Computed values

Cu3Al2Te4I (I-4m2) by r²SCANh → unit cell volume (20 atoms) 548.6 Å³
K2AuBr2Cl2 (Cmmm) by r2SCAN meta-GGA → unit cell volume (14 atoms) 442.6 Å³, volume per atom 31.62 Å³
orthorhombic Cu4Lu3YC4 (Fmm2) by DFT (PBEsol) → unit cell volume (Z = 4) 704.8 Å³
orthorhombic MoTi (Cmmm) by DFT (PBE) → unit cell volume (Z = 2) 63.78 Å³
TiGeRuO6 (Pmn21) by r2SCAN meta-GGA → unit cell volume (18 atoms) 182.7 Å³
monoclinic ZrTe2 (C2/m) by MACE-MPA-0 (machine-learned potential) → unit cell volume 197.2 Å³, number of atoms in the cell 6
trigonal Y12O12C4N8TeSe (P-3m1) by r2SCAN meta-GGA → unit cell volume (38 atoms) 571.5 Å³
monoclinic AlGa3InP4As (Cm) by r2SCAN meta-GGA → unit cell volume 434.8 Å³, number of formula units Z 2
monoclinic MgTeO4 (P21/c) by r²SCANh → unit cell volume (12 atoms) 132.2 Å³, volume per atom 11.02 Å³
cubic ordered Sr0.5Ca0.5Y2O4 (F-43m) by DFT (PBEsol) → unit cell volume 891.3 Å³, number of atoms in the cell 56
tetragonal AlPt2Nb (P4/mmm) by AM05 → unit cell volume (4 atoms) 59.72 Å³
hexagonal Os3TiB8 (P63/mmc) by r2SCAN meta-GGA → unit cell volume 216.0 Å³, number of atoms in the cell 24, volume per atom 9.000 Å³